- C4H8N10O4 (P21/c): r²SCAN+rVV10 Pugh's ratio B/G 2.06, P-wave velocity V_P 4.69 km/s, transverse wave speed c_T 2.55 km/s, Debye sound velocity v_D 2.84 km/s, Θ_D 402 K, theoretical minimum κ_L 1.2 W m-1 K-1
- In3Sc2Sr (P4/mmm): r2SCAN meta-GGA (remark: metallic, and in good metals electrons carry most of the heat) Pugh's ratio B/G 2.07, P-wave velocity V_P 3.91 km/s, transverse wave speed c_T 2.12 km/s, Debye sound velocity v_D 2.36 km/s, Θ_D 239 K, theoretical minimum κ_L 0.52 W m-1 K-1
- Cu3Ge4La2Zn (P-4m2): r2SCAN meta-GGA (remark: metallic, and in good metals electrons carry most of the heat) Pugh's ratio B/G 1.92, P-wave velocity V_P 4.70 km/s, transverse wave speed c_T 2.61 km/s, Debye sound velocity v_D 2.90 km/s, Θ_D 327 K, theoretical minimum κ_L 0.79 W m-1 K-1
- Nb2O6SrTa2 (P4/mmm): r2SCAN meta-GGA (remark: metallic, and in good metals electrons carry most of the heat) Pugh's ratio B/G 1.74, P-wave velocity V_P 6.65 km/s, transverse wave speed c_T 3.79 km/s, Debye sound velocity v_D 4.22 km/s, Θ_D 538 K, theoretical minimum κ_L 1.5 W m-1 K-1
- Cr2CoGe (F-43m): r2SCAN meta-GGA (remark: metallic, and in good metals electrons carry most of the heat) Pugh's ratio B/G 2.18, P-wave velocity V_P 5.21 km/s, transverse wave speed c_T 2.78 km/s, Debye sound velocity v_D 3.11 km/s, Θ_D 398 K, theoretical minimum κ_L 1.1 W m-1 K-1
- NbRhTa6 (Amm2): r2SCAN meta-GGA (remark: metallic, and in good metals electrons carry most of the heat) Pugh's ratio B/G 2.70, P-wave velocity V_P 4.57 km/s, transverse wave speed c_T 2.27 km/s, Debye sound velocity v_D 2.55 km/s, Θ_D 293 K, theoretical minimum κ_L 0.76 W m-1 K-1
- InIr4Sn6 (I-42m): r2SCAN meta-GGA (remark: metallic, and in good metals electrons carry most of the heat) Pugh's ratio B/G 2.41, P-wave velocity V_P 4.17 km/s, transverse wave speed c_T 2.16 km/s, Debye sound velocity v_D 2.41 km/s, Θ_D 259 K, theoretical minimum κ_L 0.61 W m-1 K-1
- CaNiSn2 (Cmcm): r2SCAN meta-GGA (remark: metallic, and in good metals electrons carry most of the heat) Pugh's ratio B/G 1.98, P-wave velocity V_P 4.09 km/s, transverse wave speed c_T 2.25 km/s, Debye sound velocity v_D 2.51 km/s, Θ_D 267 K, theoretical minimum κ_L 0.61 W m-1 K-1
- FeMnSi2 (P4/mmm): r2SCAN meta-GGA (remark: metallic, and in good metals electrons carry most of the heat) Pugh's ratio B/G 2.08, P-wave velocity V_P 7.70 km/s, transverse wave speed c_T 4.17 km/s, Debye sound velocity v_D 4.65 km/s, Θ_D 634 K, theoretical minimum κ_L 1.9 W m-1 K-1
- Co3La8Ru (Cm): r2SCAN meta-GGA (remark: metallic, and in good metals electrons carry most of the heat) Pugh's ratio B/G 2.05, P-wave velocity V_P 2.93 km/s, transverse wave speed c_T 1.59 km/s, Debye sound velocity v_D 1.78 km/s, Θ_D 165 K, theoretical minimum κ_L 0.33 W m-1 K-1
- FeNi2Zn (P4/mmm): r2SCAN meta-GGA (remark: metallic, and in good metals electrons carry most of the heat) Pugh's ratio B/G 2.37, P-wave velocity V_P 5.63 km/s, transverse wave speed c_T 2.92 km/s, Debye sound velocity v_D 3.27 km/s, Θ_D 433 K, theoretical minimum κ_L 1.3 W m-1 K-1
- CaO8P2Si (C2/m): r2SCAN meta-GGA Pugh's ratio B/G 1.35, P-wave velocity V_P 7.88 km/s, transverse wave speed c_T 4.81 km/s, Debye sound velocity v_D 5.31 km/s, Θ_D 712 K, theoretical minimum κ_L 2.0 W m-1 K-1